We ran r²SCAN, Reuss's bound at 300 K on calcite-type GaBO3 and found that its Reuss bulk modulus at 300 K by r2SCAN is 199.4 GPa.